Task: estimate the revPBE result for the manganese molybdenum silicide MnMoSi2 (No. 4) (remark: another spin order may be lower).
Answer: net moment 1.85 μB/formula unit